DFT results

Within HSE06, Sc2InGaO6 (P-3m1) is found to have a cell volume per atom of 12.2 Å³/atom. orthorhombic Sc5As2S (Pnma) was studied in r2SCAN, where its minimum Sc–S interatomic distance equals 2.47 Å and its minimum Sc–As interatomic distance equals 2.77 Å. Within r2SCAN+U, monoclinic PbFe3P4O14 (P21/c) is found to have a P 3p orbital occupancy per atom of 1.1, an occupied P 3p band centre relative to the VBM of -7.23 eV, an O 2p orbital occupancy per atom of 5.1 and an occupied O 2p band centre relative to the VBM of -4.89 eV. Within PBEsol, trigonal Cd4S2SeTe (P3m1) is found to have an elastic constant C44 of 12.28 GPa, a ν_VRH of 0.373, a v_L (polycrystal) of 3.646 km/s, a S-wave velocity of the polycrystalline material of 1.641 km/s and a θ_D^el of 181.7 K. rhombohedral HoDy3Li4Te8 (R-3m) was studied in r2SCAN+rVV10 (remark: 4f levels left out), where its distance to the convex hull equals 0.0 meV/atom, its volumetric mass density equals 6.26 g/cm³ and its spin-orbit-corrected formation energy per atom equals -1.509 eV atom⁻¹. monoclinic Sn6Au2PtPd (P21/c) was studied in r2SCAN, where its Fermi-level density of states g(E_F) in the presence of SOC equals 0.33 per eV per atom. Within PBEsol, tetragonal Ir2TaScCa (I-4m2) is found to have an elastic constant C33 of 212.7 GPa, an elastic constant C44 of 33.89 GPa, a ν_VRH of 0.377, a v_L (polycrystal) of 4.170 km/s, a S-wave velocity of the polycrystalline material of 1.850 km/s and a θ_D^el of 227.1 K. monoclinic Ag2SiTe3 (Cc) was studied in r2SCAN+rVV10, where its computed E_gap equals 1.39 eV.